First-principles data

Formula	Symmetry	System	measured	Method	Remark	Result
C4Cr2SiTa	P3m1, #156	pressure: 4.5 GPa	-	DFT (PBEsol)	-	wavenumber of the lowest-lying optical phonon at the Brillouin zone centre (negative if imaginary) 82.57 cm-1
NiRhV2	I4/mmm, #139	-	-	DFT (r2SCAN)	-	main component V_zz of the EFG tensor at V 1.10 ×10²¹ V/m²; asymmetry parameter of the electric field gradient at V 0.00; magnitude of C_Q(V) 1.39 MHz; highest ν_NQR(V) 0.297 MHz; main component V_zz of the EFG tensor at Ni 0.83 ×10²¹ V/m²; asymmetry parameter of the electric field gradient at Ni 0.00
BaP2Si2	P4_2mc, #105	at 300 kelvin	-	DFT (r2SCAN)	-	lattice thermal conductivity along the a axis within a single 100 nm grain 1.7 W m⁻¹ K⁻¹; b-axis κ_ph within one 100 nm crystallite 1.7 W m⁻¹ K⁻¹; c-axis lattice thermal conductivity of a single 100 nm grain 1.5 W m⁻¹ K⁻¹
NaNi4P3	P4/mmm, #123	-	-	DFT (r2SCAN)	-	width of the energy range where the principal components of Re ε differ in sign 0.00 eV; absorptive part ε_2 of the interband dielectric function averaged from 800 to 2500 nm 28
CsNaSe	P4/nmm	-	-	hybrid DFT (HSE06)	-	calculated direct band gap 3.22 eV; calculated energy gap including spin-orbit interaction 2.96 eV; calculated smallest same-k valence-to-conduction gap with SOC 3.09 eV
ZrCuSiAs-type LaZnAsO	P4/nmm	-	-	DFT (r2SCAN)	-	highest phonon frequency ω_max 531 cm-1; ω_LO,max at Γ 531 cm-1; first moment of the normalized phonon density of states 194 cm-1; θ_D (from mean phonon frequency) 372 K; max. phononic bandgap width 37 cm-1; zero-point vibrational energy (ZPVE) 36.0 meV atom⁻¹
Y2WCoSi2C	Cm	-	-	DFT (r2SCAN)	metallic, and in good metals electrons carry most of the heat	B/G 1.94; longitudinal wave speed c_L 5.61 km s⁻¹; speed of sound (transverse waves) 3.10 km s⁻¹; average speed of sound 3.46 km s⁻¹; T_D 404 K; theoretical minimum κ_L 1.0 W m⁻¹ K⁻¹
Al4As5In2Sb	P3m1, #156	(0001) in-plane biaxial strain of +1%	-	DFT (PBEsol)	-	V/N 26.0 Å³/atom
Al3La3O12Y2	Ia-3d, #230	-	-	DFT (r2SCAN)	-	mass per unit volume 5.27 g/cm^3; formation energy with respect to competing phases 47 meV atom⁻¹; cohesive energy of the solid 6.88 eV per atom
W/ZnS(001) contact	-	-	-	DFT (r2SCAN)	-	interfacial energy per unit area (γ_int) 2.02 J/m²
Sb3ScY2	C2/m, #12	-	-	r2SCAN+rVV10	-	unscreened free-electron (Drude) plasma energy 2.40 eV; lowest volume plasmon energy E_p 15.14 eV; total solar absorptance of an opaque surface 58 %; visible light transmittance of a 10 nm film 33 %; width of the energy range where the principal components of Re ε differ in sign 0.00 eV; absorptive part ε_2 of the interband dielectric function averaged from 800 to 2500 nm 9.4
PbSnO3/Ca0.5Pb0.5HfO3 on PbSnO3(001)	-	-	-	a dielectric-dependent hybrid+SOC	this method failed a lab check: barrier for electrons	conduction band discontinuity ΔE_c (positive if higher in Ca0.5Pb0.5HfO3) 1.841 eV
tetragonal PtS	-	-	optical gap = 0.8 eV (298 K)	evGW0@r2SCAN	-	calculated E_g^dir 1.466 eV
LiRhSe2	R3m, #160	-	-	hybrid DFT (HSE06)	-	E_form -0.93 eV per atom
F16Ga2Sr5	Ccce, #68	-	-	DFT (r2SCAN)	-	highest phonon frequency ω_max 585 cm-1; first moment of the normalized phonon density of states 247 cm-1; θ_D (from mean phonon frequency) 473 K; max. phononic bandgap width 15 cm-1; zero-point vibrational energy (ZPVE) 45.9 meV atom⁻¹; specific heat at constant volume at 298 K 0.566 kJ/(kg K)
Bi2Ge2Se5	P-3m1	-	-	r2SCAN+rVV10	-	electron density-of-states effective mass 0.24 m₀; hole DOS mass 0.47 m₀; minimum CB to CB+1 separation ΔE_min around the CBM 0.53 eV; lightest principal electron mass 0.15 m₀; maximum directional electron effective mass 0.95 m₀; energy separation between the CBM and the opposite-spin conduction band edge 0.00 eV
FeMg30NiO32	P4/mmm, #123	-	-	r2SCAN+U	without LO-TO splitting	highest Γ-point phonon frequency 633 cm-1
AuPbBi	P3m1	+2% biaxial strain in the (0001) plane, other dimensions held	-	MS0	doubtful	energy relative to the unstrained structure 4.719 meV atom⁻¹
C14 Laves phase BaMg2	-	-	-	DFT (r2SCAN)	-	superconducting transition temperature for μ* = 0.10 0.48 K; superconducting transition temperature for μ* = 0.16 0.00 K
Mg2PdPt	Cmmm, #65	-	-	DFT (r2SCAN)	-	main component V_zz of the EFG tensor at Mg -0.80 ×10²¹ V/m²; asymmetry parameter of the electric field gradient at Mg 0.43; magnitude of C_Q(Mg) 3.87 MHz; highest ν_NQR(Mg) 1.12 MHz; main component V_zz of the EFG tensor at Pd 4.56 ×10²¹ V/m²; asymmetry parameter of the electric field gradient at Pd 0.62
CPbSi8	R3m, #160	-	-	PET-OMat-S (machine-learned potential)	-	wavenumber of the lowest-lying optical phonon at the Brillouin zone centre (negative if imaginary) 41.20 cm-1
NTi3Zr	Cm, #8	-	-	DFT (r2SCAN)	-	mass per unit volume 5.25 g/cm^3; formation energy with respect to competing phases 80 meV atom⁻¹; cohesive energy of the solid 5.71 eV per atom; N(E_F) 0.81 per eV per atom
CrTaW4	P4/mmm, #123	-	-	DFT (r2SCAN)	-	R(450 nm) 55 %; R(550 nm) 56 %; R(633 nm) 56 %; R(650 nm) 57 %
CaK2O4Ti	Pmn2_1, #31	-	-	DFT (r2SCAN)	-	energy above hull (E_hull) 83 meV atom⁻¹; cohesive energy of the solid 5.19 eV per atom; mass per unit volume 2.58 g/cm^3